ScHfP2 (R-3m) / MACE-MPA-0 (machine-learned potential) / conventional cell volume (hexagonal axes) 215.6 Å³ / number of formula units Z 3
KLaZr2O6 (I-42m) / DFT (r2SCAN) / unit cell volume 277.9 Å³ / number of atoms in the cell 20